DFT results

r2SCAN+rVV10 gives KAg2NbSe4 in Ama2 a volume of 29.1 Å³ per atom.